DFT results

| Compound | Space group | Theory | Result |
|---|---|---|---|
| TlInF3 | I4/mmm | r²SCAN shifted to the HSE06 gap | absorption threshold for vertical transitions at α = 1 μm⁻¹ 4.43 eV; computed absorption threshold measured from the band-gap energy 0.78 eV; absorption threshold for vertical transitions at α = 10 μm⁻¹ 4.47 eV; optical absorption coefficient for vertical transitions at a wavelength of 589 nm 0.00 per μm; limiting efficiency of a 0.5-micrometre-thick solar cell based on the direct absorption spectrum 0.0 % |
| C6H18Cl4N2Pd | P-1 | r²SCAN+rVV10 | conduction-band density-of-states effective mass 6.8 m_0; CB effective density of states at room temperature 4.5e+20 per cm³; energy separation to the next conduction band 0.00 eV; hole eff. mass 2.0 m_0; valence-band density-of-states effective mass 6.1 m_0; hole effective density of states (Nv) at room temperature 3.8e+20 per cm³ |
| Ti2CrGa | P4/mmm | DFT (r2SCAN) | mean atomic volume 14.8 Å^3/atom |
| BaCaTe2 | R3m | r²SCAN+rVV10 shifted to the HSE06 gap | refractive index perpendicular to the c axis at 589 nm 2.54; index of refraction along c at a wavelength of 589 nm 2.69 |